Simulation summary

| crystal | space group | functional | remark | result |
|---|---|---|---|---|
| Sr3HfF10 | Pmmm | DFT-PBE | - | cell volume V 195.0 Å³; number of formula units Z 1 |
| BaMg2Au | R3m | DFT-PBEsol | - | cell volume V (hexagonal axes) 347.1 Å³; number of formula units Z 3 |
| calcium titanium trioxide (CaTiO3) | R-3 | DFT-HSE06 | - | cell volume V (hexagonal axes, 30 atoms) 363.1 Å³; volume per atom 12.10 Å³ |
| La2GaGe3 | C2 | DFT-HSE06 | - | cell volume V 283.7 Å³; number of atoms in the cell 12 |
| Hg2SCl2 | I-42d | DFT-r2SCAN | - | cell volume V 488.4 Å³; number of formula units Z 4; volume per atom 24.42 Å³ |
| Ca3Bi3As2PSeS2 | P1 | DFT-r2SCAN | - | cell volume V 312.1 Å³; number of atoms in the cell 12 |
| Co2PaO4 | Imma | r²SCAN+U | - | cell volume V 317.8 Å³; number of atoms in the cell 28; volume per atom 11.35 Å³ |
| Dy4O4(BO3)Cl | P21/c | r²SCAN+rVV10 | - | cell volume V (52 atoms) 716.6 Å³ |
| NiAu5Ag2 | I4/mmm | DFT (LDA) | - | cell volume V 249.8 Å³; number of formula units Z 2 |
| 1T-Nb2CS2 | - | DFT-r2SCAN | - | cell volume V (Z = 1) 83.20 Å³ |
| FePtSi4 | R-3m | PET-OMat-S (machine-learned potential) | - | cell volume V (hexagonal axes) 260.7 Å³; number of formula units Z 3; volume per atom 14.48 Å³ |
| VW2N3 | R32 | DFT-r2SCAN | - | cell volume V (hexagonal axes) 173.6 Å³; number of atoms in the cell 18 |
| vacancy-ordered double perovskite cesium hexachlorostannate(IV) | - | DFT-r2SCAN | - | cell volume V 1144 Å³; number of atoms in the cell 36 |
| Cs2NbCl6 | I4/mmm | r²SCAN+rVV10 | - | cell volume V 535.1 Å³; number of atoms in the cell 18 |
| Li3Co4O4F3 | I4/mmm | PET-OMat-S (machine-learned potential) | - | cell volume V (28 atoms) 263.4 Å³ |
| bct Sn | I4/mmm | CHGNet 0.3.0 (machine-learned potential) | doubtful: it relaxed to a cell whose proportions differ from the given one's by over 8% | cell volume V (2 atoms) 56.46 Å³ |
| Pt2GeTe | P3m1 | DFT-r2SCAN | - | cell volume V 87.24 Å³; number of atoms in the cell 4 |
| Zr5TaIr2 | P-4m2 | DFT-r2SCAN | - | cell volume V (Z = 1) 153.7 Å³ |
| PbGeSi2O8 | P3m1 | DFT-r2SCAN | - | cell volume V (Z = 1) 249.0 Å³; volume per atom 20.75 Å³ |
| Hf2TaMoSi2 | Pmn21 | PET-OMAD-S (machine-learned potential) | - | cell volume V (12 atoms) 200.5 Å³; volume per atom 16.71 Å³ |
| NaBi3 | Pmmm | r²SCAN+rVV10 | - | cell volume V (Z = 1) 125.0 Å³ |
| SnSiS3 | P21/c | DFT-PBE | - | cell volume V 528.2 Å³; number of formula units Z 4; volume per atom 26.41 Å³ |
| rock-salt PbSe | Fm-3m | r²SCAN+rVV10 | - | cell volume V 230.8 Å³; number of atoms in the cell 8; volume per atom 28.85 Å³ |
| Ru3Ir | P-6m2 | DFT-r2SCAN | - | cell volume V 54.67 Å³; number of atoms in the cell 4 |